DFT results

compound; symmetry; case; theory; result
N2 Sc1 Y1; Pmmn, no. 59; +1.5% isotropic strain within the (001) plane; DFT-r2SCAN; "strain energy per atom 7.238 meV/atom; average of the two in-plane principal stresses (tension taken as positive) 6.049 GPa"
Al1 F6 La1; Fm-3m, no. 225; +2% strain applied along the [110] axis; rSCAN; "strain energy per atom 0.863 meV/atom; uniaxial stress σ (positive in tension) 0.902 GPa"
Pt; Fm-3m, no. 225; -3.6% strain applied along the [001] axis; EAM (force field); "strain energy per atom 2.274 meV/atom; uniaxial stress σ (positive in tension) -1.177 GPa"
Y6WO12; R-3; +1% uniaxial strain along [0001]; DFT-r2SCAN; "strain energy per atom 0.843 meV/atom; uniaxial stress σ (positive in tension) 2.159 GPa"